First-principles data

Formula & Space group & System & Functional & Remark & Result \\
\hline
CdSeO$_{4}$·H$_{2}$O & P2$_{1}$/c & p-type conduction & HSE06+SOC & - & maximum power factor per unit relaxation time (PF/τ) at 300 K 5.7 ×10¹⁰ W/(m K² s); maximum power factor per unit relaxation time (PF/τ) at 600 K 8.4 ×10¹⁰ W/(m K² s); maximum power factor per unit relaxation time (PF/τ) at 900 K 9.4 ×10¹⁰ W/(m K² s) \\
double perovskite Ba$_{2}$YSbO$_{6}$ & - & electrons in the conduction band & r2SCAN+SOC & - & (S²σ/τ)_max at T = 300 K subject to abs(S) ≥ 100 μV/K 4.9 ×10¹⁰ W/(m K² s) \\
GaNbF$_{6}$ (gallium niobium fluoride) & R$\bar{3}$ & electrons in the conduction band & r2SCAN+SOC & The electrons are so heavy that they may hop rather than move in bands, which the calculation assumes & maximum power factor per unit relaxation time (PF/τ) at 300 K 11 ×10¹⁰ W/(m K² s); maximum power factor per unit relaxation time (PF/τ) at 600 K 9.3 ×10¹⁰ W/(m K² s); maximum power factor per unit relaxation time (PF/τ) at 900 K 7.1 ×10¹⁰ W/(m K² s) \\
NaMgF3 & Pnma & electrons & HSE06+SOC & - & maximum power factor per unit relaxation time (PF/τ) at 300 K 3.1 ×10¹⁰ W/(m K² s); maximum power factor per unit relaxation time (PF/τ) at 600 K 8.7 ×10¹⁰ W/(m K² s); maximum power factor per unit relaxation time (PF/τ) at 900 K 16 ×10¹⁰ W/(m K² s) \\
Ba3ZnON2 & P4/mmm & holes & r2SCAN+SOC & The undoped crystal's own electrons and holes change the coefficient by 10 μV/K or more up to 10¹⁸ per cm³ at 600 K and up to 10¹⁹ at 900 K, and the second set's often at heavier doping and lower temperature too. Those values, of which some even have their sign reversed, hang on the gap, and on giving electrons and holes the same relaxation time. r2SCAN usually makes a gap too narrow. HSE06 gives these bands a gap of 1.21 eV & (S²σ/τ)_max at T = 300 K subject to abs(S) ≥ 100 μV/K 21 ×10¹⁰ W/(m K² s) \\
Al3 As1 Te3 & Cm & p-type conduction & r2SCAN+SOC & The undoped crystal's own electrons and holes change the coefficient by 10 μV/K or more up to 10¹⁹ per cm³ at 900 K, and the second set's often at heavier doping and lower temperature too. Those values hang on the gap, and on giving electrons and holes the same relaxation time. r2SCAN usually makes a gap too narrow. HSE06 gives these bands a gap of 1.13 eV & maximum power factor per unit relaxation time (PF/τ) at 300 K 13 ×10¹⁰ W/(m K² s); maximum power factor per unit relaxation time (PF/τ) at 600 K 24 ×10¹⁰ W/(m K² s); maximum power factor per unit relaxation time (PF/τ) at 900 K 31 ×10¹⁰ W/(m K² s) \\
InGa$_{3}$Sb$_{4}$ (indium gallium antimonide) & P$\bar{4}$3m & p-type conduction & r2SCAN+SOC & The undoped crystal's own electrons and holes change the coefficient by 10 μV/K or more up to 10¹⁹ per cm³ at 300 K, up to 10¹⁹ at 600 K and up to 10¹⁹ at 900 K, and the second set's often at heavier doping and lower temperature too. Those values, of which some even have their sign reversed, hang on the gap, and on giving electrons and holes the same relaxation time. r2SCAN can close a real gap & (S²σ/τ)_max at T = 600 K subject to abs(S) ≥ 100 μV/K 13 ×10¹⁰ W/(m K² s); (S²σ/τ)_max at T = 900 K subject to abs(S) ≥ 100 μV/K 29 ×10¹⁰ W/(m K² s) \\
SrAl$_{2}$Ge$_{2}$ (strontium aluminum germanide) & P$\bar{3}$m1 & electrons in the conduction band & HSE06+SOC & - & maximum power factor per unit relaxation time (PF/τ) at 300 K 13 ×10¹⁰ W/(m K² s); maximum power factor per unit relaxation time (PF/τ) at 600 K 40 ×10¹⁰ W/(m K² s); maximum power factor per unit relaxation time (PF/τ) at 900 K 73 ×10¹⁰ W/(m K² s) \\
TaSiAs & P4/nmm & electrons & HSE06+SOC & - & maximum power factor per unit relaxation time (PF/τ) at 300 K 3.5 ×10¹⁰ W/(m K² s); maximum power factor per unit relaxation time (PF/τ) at 600 K 3.1 ×10¹⁰ W/(m K² s); maximum power factor per unit relaxation time (PF/τ) at 900 K 1.9 ×10¹⁰ W/(m K² s) \\
Ag2 Se3 Si1 & Cc & electrons in the conduction band & HSE06+SOC & - & maximum power factor per unit relaxation time (PF/τ) at 300 K 1.9 ×10¹⁰ W/(m K² s); maximum power factor per unit relaxation time (PF/τ) at 600 K 5.2 ×10¹⁰ W/(m K² s); maximum power factor per unit relaxation time (PF/τ) at 900 K 9.7 ×10¹⁰ W/(m K² s) \\
KCl (muriate of potash) & - & p-type conduction & r2SCAN+SOC & - & maximum power factor per unit relaxation time (PF/τ) at 300 K 13 ×10¹⁰ W/(m K² s); maximum power factor per unit relaxation time (PF/τ) at 600 K 32 ×10¹⁰ W/(m K² s); maximum power factor per unit relaxation time (PF/τ) at 900 K 39 ×10¹⁰ W/(m K² s) \\
As3 Ru2 Sb1 & Pm & electrons in the conduction band & HSE06+SOC & - & (S²σ/τ)_max at T = 600 K subject to abs(S) ≥ 100 μV/K 26 ×10¹⁰ W/(m K² s) \\
Sr5CaO6 & C2/m & electrons & HSE06+SOC & - & maximum power factor per unit relaxation time (PF/τ) at 300 K 11 ×10¹⁰ W/(m K² s); maximum power factor per unit relaxation time (PF/τ) at 600 K 30 ×10¹⁰ W/(m K² s); maximum power factor per unit relaxation time (PF/τ) at 900 K 51 ×10¹⁰ W/(m K² s) \\
S1 Sb2 Se2 & R3m & electrons in the conduction band & HSE06+SOC & - & (S²σ/τ)_max at T = 300 K subject to abs(S) ≥ 100 μV/K 2.6 ×10¹⁰ W/(m K² s); (S²σ/τ)_max at T = 600 K subject to abs(S) ≥ 100 μV/K 8.2 ×10¹⁰ W/(m K² s) \\
Ag2 B1 In1 Se4 & I$\bar{4}$ & p-type conduction & HSE06+SOC & - & maximum power factor per unit relaxation time (PF/τ) at 300 K 25 ×10¹⁰ W/(m K² s); maximum power factor per unit relaxation time (PF/τ) at 600 K 51 ×10¹⁰ W/(m K² s); maximum power factor per unit relaxation time (PF/τ) at 900 K 64 ×10¹⁰ W/(m K² s) \\
In1 Sb1 Se1 Sn1 & R3m & p-type conduction & r2SCAN+SOC & The undoped crystal's own electrons and holes change the coefficient by 10 μV/K or more up to 10²⁰ per cm³ at 300 K, up to 10²⁰ at 600 K and up to 10²¹ at 900 K, and the second set's often at heavier doping and lower temperature too. Those values hang on the overlap, and on giving electrons and holes the same relaxation time. r2SCAN can close a real gap. HSE06 gives these bands no gap & maximum power factor per unit relaxation time (PF/τ) at 300 K 4.3 ×10¹⁰ W/(m K² s); maximum power factor per unit relaxation time (PF/τ) at 600 K 13 ×10¹⁰ W/(m K² s); maximum power factor per unit relaxation time (PF/τ) at 900 K 22 ×10¹⁰ W/(m K² s) \\
GeF$_{2}$ (germanium(II) fluoride) & P2$_{1}$2$_{1}$2$_{1}$ & electrons in the conduction band & r2SCAN+SOC & - & (S²σ/τ)_max at T = 300 K subject to abs(S) ≥ 100 μV/K 8.3 ×10¹⁰ W/(m K² s) \\
Al2CS & I-42d & electrons & r2SCAN+SOC & - & maximum power factor per unit relaxation time (PF/τ) at 300 K 4.5 ×10¹⁰ W/(m K² s); maximum power factor per unit relaxation time (PF/τ) at 600 K 16 ×10¹⁰ W/(m K² s); maximum power factor per unit relaxation time (PF/τ) at 900 K 31 ×10¹⁰ W/(m K² s) \\
F7 Si1 Y1 & P2$_{1}$ & electrons in the conduction band & r2SCAN+SOC & The electrons are so heavy that they may hop rather than move in bands, which the calculation assumes & maximum power factor per unit relaxation time (PF/τ) at 300 K 6.3 ×10¹⁰ W/(m K² s); maximum power factor per unit relaxation time (PF/τ) at 600 K 7.3 ×10¹⁰ W/(m K² s); maximum power factor per unit relaxation time (PF/τ) at 900 K 6.3 ×10¹⁰ W/(m K² s) \\
3R-gallium monoselenide & - & p-type conduction & HSE06+SOC & - & maximum power factor per unit relaxation time (PF/τ) at 300 K 5.2 ×10¹⁰ W/(m K² s); maximum power factor per unit relaxation time (PF/τ) at 600 K 13 ×10¹⁰ W/(m K² s); maximum power factor per unit relaxation time (PF/τ) at 900 K 23 ×10¹⁰ W/(m K² s) \\
monoclinic thulium orthoniobate & - & p-type conduction & DFT-HSE06 & - & maximum power factor per unit relaxation time (PF/τ) at 300 K 9.4 ×10¹⁰ W/(m K² s); maximum power factor per unit relaxation time (PF/τ) at 600 K 26 ×10¹⁰ W/(m K² s); maximum power factor per unit relaxation time (PF/τ) at 900 K 35 ×10¹⁰ W/(m K² s) \\
SbTeI (antimony telluride iodide) & C2/m & electrons in the conduction band & HSE06+SOC & - & maximum power factor per unit relaxation time (PF/τ) at 300 K 4.3 ×10¹⁰ W/(m K² s); maximum power factor per unit relaxation time (PF/τ) at 600 K 12 ×10¹⁰ W/(m K² s); maximum power factor per unit relaxation time (PF/τ) at 900 K 20 ×10¹⁰ W/(m K² s) \\
PrP (praseodymium monophosphide) & Fm$\bar{3}$m & p-type conduction & r2SCAN+SOC & The undoped crystal's own electrons and holes change the coefficient by 10 μV/K or more up to 10²⁰ per cm³ at 300 K, up to 10²¹ at 600 K and up to 10²¹ at 900 K, and the second set's often at heavier doping and lower temperature too. Those values, of which some even have their sign reversed, hang on the overlap, and on giving electrons and holes the same relaxation time. r2SCAN can close a real gap. In the DFT code and without spin-orbit coupling, HSE06 gives these bands no gap & maximum power factor per unit relaxation time (PF/τ) at 300 K 5.1 ×10¹⁰ W/(m K² s); maximum power factor per unit relaxation time (PF/τ) at 600 K 20 ×10¹⁰ W/(m K² s); maximum power factor per unit relaxation time (PF/τ) at 900 K 41 ×10¹⁰ W/(m K² s) \\
BaP$_{10}$ (barium phosphide) & Cmc2$_{1}$ & electrons in the conduction band & r2SCAN+SOC & - & maximum power factor per unit relaxation time (PF/τ) at 300 K 16 ×10¹⁰ W/(m K² s); maximum power factor per unit relaxation time (PF/τ) at 600 K 28 ×10¹⁰ W/(m K² s); maximum power factor per unit relaxation time (PF/τ) at 900 K 33 ×10¹⁰ W/(m K² s) \\